Simulation summary

| crystal | space group | system | theory | remark | result | measured |
|---|---|---|---|---|---|---|
| Y2Pd4Ga5 | Fmmm | - | r2SCAN | - | energy above hull (E_hull) 34 meV/atom; cohesive energy 4.32 eV atom⁻¹; Fermi-level density of states 0.27 per eV per atom; γ_band 7.0 mJ/(mol K²); density ρ 7.95 g cm⁻³ | - |
| IrFe5Ti6 | Cmmm | - | r2SCAN | - | energy above hull (E_hull) 4 meV/atom; cohesive energy 5.25 eV atom⁻¹; Fermi-level density of states 0.48 per eV per atom; γ_band 13.6 mJ/(mol K²); density ρ 7.81 g cm⁻³; formation enthalpy with spin-orbit coupling -0.372 eV atom⁻¹ | - |
| Ag2SrSiSeS3 | P1 | - | r2SCAN | - | S_vib(50 K) 55.2 J/(mol K); S_vib(100 K) 126.4 J/(mol K); S_vib(200 K) 228.8 J/(mol K); S_vib(298 K) 298.4 J/(mol K); S_vib(600 K) 430.4 J/(mol K); S_vib(1000 K) 531.2 J/(mol K) | - |
| LaRh | Cmcm | - | r2SCAN | - | energy above hull (E_hull) 43 meV/atom; cohesive energy 5.45 eV atom⁻¹; Fermi-level density of states 0.34 per eV per atom; γ_band 1.62 mJ/(mol K²); density ρ 8.50 g cm⁻³ | - |
| SrIrAl4 | Cmcm | - | r2SCAN | - | energy above hull (E_hull) 106 meV/atom; cohesive energy 4.41 eV atom⁻¹; Fermi-level density of states 0.39 per eV per atom; γ_band 5.46 mJ/(mol K²); density ρ 5.41 g cm⁻³; formation enthalpy with spin-orbit coupling -0.523 eV atom⁻¹ | - |
| Heusler AlPd2Hf | Fm-3m | (110) face, d_slab = 4.5 Å | PBEsol+DMFT | - | coefficient of the T-linear term in the electronic heat capacity 8.968 mJ/(mol K²) | - |
| NbO | Pm-3m | - | r2SCAN | - | S_vib(50 K) 1.4 J/(mol K); S_vib(100 K) 8.8 J/(mol K); S_vib(200 K) 26.0 J/(mol K); S_vib(298 K) 40.4 J/(mol K); S_vib(600 K) 71.2 J/(mol K); S_vib(1000 K) 95.8 J/(mol K) | standard entropy 48.1 J/(mol K) (298 K) |
| MgH2P2O6·4H2O | P-1 | - | r2SCAN+rVV10 | - | heat capacity at 50 K and constant volume 44 J/(mol K); heat capacity at 100 K and constant volume 115 J/(mol K); heat capacity at 200 K and constant volume 223 J/(mol K); heat capacity at 298 K and constant volume 297 J/(mol K); heat capacity at 600 K and constant volume 407 J/(mol K); heat capacity at 1000 K and constant volume 467 J/(mol K) | - |
| CrP2 | C2/m | - | PBEsol+DMFT | - | coefficient of the T-linear term in the electronic heat capacity 2.172 mJ/(mol K²) | - |
| spinel Sn3N4 | - | - | r2SCAN | - | S_vib(50 K) 7.0 J/(mol K); S_vib(100 K) 29.4 J/(mol K); S_vib(200 K) 79.8 J/(mol K); S_vib(298 K) 125.3 J/(mol K); S_vib(600 K) 227.5 J/(mol K); S_vib(1000 K) 312.2 J/(mol K) | - |
| Ga8Ni3Ba3 | Immm | - | r2SCAN | - | energy above hull (E_hull) 140 meV/atom; cohesive energy 3.43 eV atom⁻¹; Fermi-level density of states 0.34 per eV per atom; γ_band 11.3 mJ/(mol K²); density ρ 6.37 g cm⁻³ | - |
| Co3AlRu3 | R3m | - | PBEsol+DMFT | not the ground state | coefficient of the T-linear term in the electronic heat capacity 53.256 mJ/(mol K²) | - |
| Ru | Fm-3m | - | r2SCAN | - | α_V/3 (300 K) 8.046 ×10⁻⁶ K⁻¹; Grüneisen parameter at room temperature 2.709; C_p(300 K) 24.83 J/(mol K); entropy S at T = 298.15 K 32.02 J/(mol K) | Ru (P63/mmc): linear thermal expansion coefficient 6.4 10⁻⁶/K (298 K), heat capacity 23.7 J/(mol K) (273 to 373 K, mean over 0-100 C); Ru (close-packed hexagonal, P63/mmc): standard entropy 6.82 cal/(mol K) |
| KZnAs | P-6m2 | - | r2SCAN+rVV10 | - | S_vib(50 K) 15.3 J/(mol K); S_vib(100 K) 44.7 J/(mol K); S_vib(200 K) 87.9 J/(mol K); S_vib(298 K) 115.8 J/(mol K); S_vib(600 K) 167.1 J/(mol K); S_vib(1000 K) 204.9 J/(mol K) | - |
| Al2Ga2As2O9 | Pbam | - | r2SCAN | - | S_vib(50 K) 12 J/(mol K); S_vib(100 K) 54 J/(mol K); S_vib(200 K) 154 J/(mol K); S_vib(298 K) 248 J/(mol K); S_vib(600 K) 462 J/(mol K); S_vib(1000 K) 642 J/(mol K) | - |
| ZnLa2SrO5 | P2_1/c | - | a learned potential, harmonic, at constant volume, without any electrons' part, on a structure that the potential relaxed and DFT didn't | - | MLIP harmonic C_V(298 K) 189.9 J/(mol K) | - |
| La2RuAgGa | P21/m | - | r2SCAN | - | energy above hull (E_hull) 93 meV/atom; cohesive energy 4.37 eV atom⁻¹; Fermi-level density of states 0.60 per eV per atom; γ_band 7.05 mJ/(mol K²); density ρ 7.49 g cm⁻³ | - |
| RuLiO3 | R3c | (11-20) face, d_slab = 7.5 Å | PBEsol+DMFT | - | coefficient of the T-linear term in the electronic heat capacity 8.450 mJ/(mol K²) | - |
| Rh4ScCa2Sb3 | P-4m2 | - | r2SCAN | - | energy above hull (E_hull) 50 meV/atom; cohesive energy 4.63 eV atom⁻¹; Fermi-level density of states 0.54 per eV per atom; γ_band 12.8 mJ/(mol K²); density ρ 7.19 g cm⁻³; formation enthalpy with spin-orbit coupling -0.862 eV atom⁻¹ | - |
| CoFeBaP2 | I-4m2 | - | r2SCAN | - | energy above hull (E_hull) 18 meV/atom; cohesive energy 4.46 eV atom⁻¹; Fermi-level density of states 0.49 per eV per atom; γ_band 5.75 mJ/(mol K²); density ρ 5.68 g cm⁻³ | - |
| IrCr3Nb2 | P6_3/mmc | - | r2SCAN | - | energy above hull (E_hull) 155 meV/atom; cohesive energy 5.18 eV atom⁻¹; Fermi-level density of states 0.82 per eV per atom; γ_band 11.52 mJ/(mol K²); density ρ 10.09 g cm⁻³; formation enthalpy with spin-orbit coupling -0.115 eV atom⁻¹ | - |
| ZnMg2Y3 | P4/mmm | - | r2SCAN | - | energy above hull (E_hull) 6 meV/atom; cohesive energy 3.07 eV atom⁻¹; Fermi-level density of states 0.81 per eV per atom; γ_band 11.46 mJ/(mol K²); density ρ 4.06 g cm⁻³ | - |
| GaSiTe | R-3m | - | r2SCAN+rVV10 | - | S_vib(50 K) 14.4 J/(mol K); S_vib(100 K) 36.9 J/(mol K); S_vib(200 K) 73.5 J/(mol K); S_vib(298 K) 99.3 J/(mol K); S_vib(600 K) 148.8 J/(mol K); S_vib(1000 K) 186.6 J/(mol K) | - |
| CuLa2N2 | I4/mmm | - | r2SCAN | - | energy above hull (E_hull) 57 meV/atom; cohesive energy 5.43 eV atom⁻¹; Fermi-level density of states 0.30 per eV per atom; γ_band 3.55 mJ/(mol K²); density ρ 7.06 g cm⁻³ | - |
| WCrN2 | Pmm2 | - | r2SCAN | - | minimum optical phonon frequency ω_min at the Γ point (imaginary modes negative) 146.8 cm-1; α_V/3 (300 K) 7.816 ×10⁻⁶ K⁻¹; Grüneisen parameter at room temperature 2.488; C_p(300 K) 79.40 J/(mol K); entropy S at T = 298.15 K 73.84 J/(mol K) | - |
| TiPaLi2S4 | P2/m | - | r2SCAN | - | energy above hull (E_hull) 14 meV/atom; cohesive energy 4.94 eV atom⁻¹; Fermi-level density of states 0.04 per eV per atom; γ_band 0.72 mJ/(mol K²); density ρ 4.67 g cm⁻³; formation enthalpy with spin-orbit coupling -1.692 eV atom⁻¹ | - |
| CoScGeC | Pmc2_1 | - | PBEsol+DMFT | - | coefficient of the T-linear term in the electronic heat capacity 6.024 mJ/(mol K²) | - |
| AlMg11Ba | C2/m | - | r2SCAN | - | energy above hull (E_hull) 11 meV/atom; cohesive energy 1.94 eV atom⁻¹; Fermi-level density of states 0.40 per eV per atom; γ_band 12.2 mJ/(mol K²); density ρ 2.24 g cm⁻³ | - |
| Ta3MgCa4N8 | R-3m | - | r2SCAN | - | energy above hull (E_hull) 29 meV/atom; cohesive energy 5.94 eV atom⁻¹; Fermi-level density of states 0.13 per eV per atom; γ_band 5.0 mJ/(mol K²); density ρ 7.20 g cm⁻³; formation enthalpy with spin-orbit coupling -1.419 eV atom⁻¹ | - |
| delafossite AgScO2 | R-3m | - | r2SCAN | - | S_vib(50 K) 10.8 J/(mol K); S_vib(100 K) 29.2 J/(mol K); S_vib(200 K) 64.0 J/(mol K); S_vib(298 K) 93.2 J/(mol K); S_vib(600 K) 155.2 J/(mol K); S_vib(1000 K) 204.0 J/(mol K) | - |
| Zn4Er8Ba5O21 | I4/m | - | r2SCAN | - | S_vib(50 K) 76 J/(mol K); S_vib(100 K) 270 J/(mol K); S_vib(200 K) 646 J/(mol K); S_vib(298 K) 942 J/(mol K); S_vib(600 K) 1547 J/(mol K); S_vib(1000 K) 2018 J/(mol K) | - |
| Al4Ni15V | P4/mmm | - | PBEsol+DMFT at 600 K with a fixed double counting | - | spectral weight on magnetic ions normalised to the total at the poorer edge of the DMFT energy gap, assigned 0 if there is no gap or a broad band sets it 0.00 %; electronic heat capacity coefficient by DMFT 69.8 mJ/(mol K²) | - |